First-principles data

r2SCAN predicts that Mg and Sr on each other's sites in SrMgPd [Pnma] (charge: 0) has a formation energy of a pair of neighbouring anti-site defects of 1.13 eV.
r2SCAN gives Au and Sr on each other's sites in Sr3Au2 [R-3] (charge: 0) a formation energy of a pair of neighbouring anti-site defects of 1.84 eV.
r2SCAN predicts that the (Pd_Y + Y_Pd) defect complex in Y<sub>3</sub>Pd<sub>4</sub> [R-3, no. 148] (charge: 0) has a formation energy of a pair of neighbouring anti-site defects of 1.85 eV.
r2SCAN gives the (Ni_Sb + Sb_Ni) defect complex in Hf<sub>6</sub>NiSb<sub>2</sub> [P-62m, no. 189] (charge: 0) a formation energy of a pair of neighbouring anti-site defects of 2.37 eV.
r2SCAN gives the (Ta_Ti + Ti_Ta) defect complex in Ti<sub>7</sub>TaN<sub>8</sub> [Fm-3m, no. 225] (charge: 0) a formation energy of a pair of neighbouring anti-site defects of 0.01 eV.
r2SCAN predicts that Al and Co on each other's sites in Co20Al3B6 [Fm-3m] (charge: 0) has a formation energy of a pair of neighbouring anti-site defects of 0.30 eV.
r2SCAN predicts that the (N_O + O_N) defect complex in strontium nitrate [Pa-3, no. 205] (charge: 0) has a formation energy of a pair of neighbouring anti-site defects of 7.24 eV.
r2SCAN gives the (Hf_Ti + Ti_Hf) defect complex in ordered Hf<sub>0.5</sub>Ti<sub>0.5</sub>O<sub>2</sub> [I4<sub>1</sub>/a, no. 88] (charge: 0) a formation energy of a pair of neighbouring anti-site defects of 1.01 eV.
r2SCAN gives the (Al_Sr + Sr_Al) defect complex in strontium aluminate [P2<sub>1</sub>, no. 4] (charge: 0) (remark: ends as another defect, in which an exchanged atom lies far from the site that it was given) a formation energy of a pair of neighbouring anti-site defects of 4.39 eV.